Calculated properties

NiCu2 (Fm-3m); LDA; unit cell volume (Z = 4) 150.4 Å³
CaCu5-type YCu5; PET-OMat-S (machine-learned potential); unit cell volume (Z = 1) 89.32 Å³
CdAl2S4 (P-42m); HSE06; unit cell volume (Z = 1) 158.4 Å³
PtCuAl2 (P4/mmm); PBEsol; unit cell volume 54.48 Å³; number of atoms in the cell 4
Ir2PdNiSi2Ge2 (Pm); MACE-MPA-0 (machine-learned potential); unit cell volume 118.3 Å³; number of formula units Z 1
MgAl2As2Se (Imm2); r²SCAN+rVV10; unit cell volume 285.8 Å³; number of atoms in the cell 12
AuLiSe (P4/mmm); PBEsol; unit cell volume 66.97 Å³; number of atoms in the cell 3; volume per atom 22.32 Å³
AgTi6S12 (C2/m); r2SCAN; unit cell volume (38 atoms) 769.9 Å³